According to r2SCAN+rVV10, ScCr4N5 (I4/m) has a computed direct gap Eg^dir of 0.81 eV.
At the HSE06 level, CsK2Lu3O6 (Cmcm) shows a computed direct gap Eg^dir of 5.05 eV, a density ρ of 7.11 g/cm³ and a signed distance to the hull of all other phases (positive above) of 12 meV atom⁻¹.
According to r2SCAN, SrAg2Cl4 (I422) has a computed direct gap Eg^dir of 3.34 eV.
At the r2SCAN level, Cu4PtO5 (P2/m) shows a computed direct gap Eg^dir of 0.33 eV.
At the HSE06 level, (NH4)2NaAlF6 (Fm-3m) shows a computed direct gap Eg^dir of 9.07 eV.
At the HSE06 level, SrHgF4 (C2/c) shows a computed direct gap Eg^dir of 4.40 eV.
As measured, Al0.5In0.5P (alloy, F-43m) has a smallest direct gap of 2.61 eV (film, 6e+17 carriers per cm³, p-type cladding layer in laser structure, photoreflectance). According to HSE06, InAlP2 (Pna21) has a computed direct gap Eg^dir of 2.53 eV.
According to HSE06, Ba2CdO2S (R3m) has a computed direct gap Eg^dir of 3.45 eV.
At the r2SCAN level, Mg3NF3 (Pm-3m) shows a computed direct gap Eg^dir of 4.42 eV.
At the r2SCAN+rVV10 level, Pb2Ge10Te11I2 (Cm) shows a computed direct gap Eg^dir of 0.68 eV.
At the HSE06 level, Pb2ZnF6 (R-3) shows a computed direct gap Eg^dir of 6.05 eV.
At the PBE0 level, α-Li3CrF6 shows a computed direct gap Eg^dir of 6.91 eV and a density ρ of 3.08 g/cm³.